DFT results

## C22H24N4O10 in P-1
r2SCAN+rVV10 results
calculated electronic band gap: 2.04 eV

## CdSb6S8I4 in P-1
HSE06 results
calculated electronic band gap: 2.14 eV

## SnTaNbO6(010) in Cm, 7.7-Å-thick slab
HSEsol results
calculated electronic band gap: 3.76 eV

## Li2C2N2SeS in P1, P1 order with 56% unlike pairs
r2SCANh results
calculated electronic band gap: 5.27 eV

## Pd6BP in R-3
HSE06 results
calculated electronic band gap: 0.00 eV

## W2Ga in I4/mcm
HSE06 results
calculated electronic band gap: 0.00 eV

## PdPtS4Cl4 in P-1
rev-vdW-DF2 results
remark: doubtful: the gap is so narrow that the bands may be crossed or inverted
calculated electronic band gap: 0.13 eV

## MgLaPd2 in R-3m
r2SCAN results
calculated electronic band gap: 0.00 eV

## CuIn2Al2F15 in R-3c
HSE06 results
calculated electronic band gap: 4.09 eV

## PdZn5 in Amm2
LDA results
calculated electronic band gap: 0.00 eV

## Sr6BiAl(BO3)6 in R-3
r2SCAN results
calculated electronic band gap: 4.77 eV

## La3AgSnS7 in P63
r2SCAN results
calculated electronic band gap: 2.40 eV

## Pb2CdSeTe2(110) in C2/m, 12.5-Å-thick slab
HSE06 results
calculated electronic band gap: 1.54 eV

## Cu3BiTe4 in I4/mmm
mBEEF results
calculated electronic band gap: 0.00 eV

## Mo3Au in Pm-3n
r2SCAN+rVV10 results
calculated electronic band gap: 0.00 eV

## TlCuPuS3 in Cmcm
HSE06 results
calculated electronic band gap: 0.98 eV

## ScAg8Zn4 in I4/mmm
r2SCAN results
calculated electronic band gap: 0.00 eV

## BaCa2Pt2 in I4/mmm
r2SCAN results
calculated electronic band gap: 0.00 eV

## Li2In(HPO4)(PO4) in P21
HSE06 results
calculated electronic band gap: 6.14 eV

## Sr2InF7 in P21/c
HSE06 results
calculated electronic band gap: 7.47 eV

## Tl5NpS5 in P-1
HSE06 results
calculated electronic band gap: 1.32 eV

## Ba2Zn2BrF7 in P21/m
DD-r2SCANH with spin-orbit coupling results
calculated electronic band gap: 7.41 eV

## Sr3Sc2Si3O12 in Ia-3d
HSE06 results
calculated electronic band gap: 5.52 eV

## half-Heusler TiIrAs in F-43m
HISS+SOC results
calculated electronic band gap: 1.67 eV